DFT results

With the study of doping limits (r²SCAN, against HSE06's band edges), we obtain for X2-Y2SiO5 [C2/c] an n-type doping limit below the conduction band minimum of 0.56 eV and a lowest Fermi level attainable by p-type doping, referenced to the VBM of 1.07 eV. With the study of doping limits (r²SCAN, against HSE06's band edges), we obtain for Cd2Sn2AsP3 [C2] an n-type doping limit below the conduction band minimum of -0.50 eV and a lowest Fermi level attainable by p-type doping, referenced to the VBM of 0.11 eV.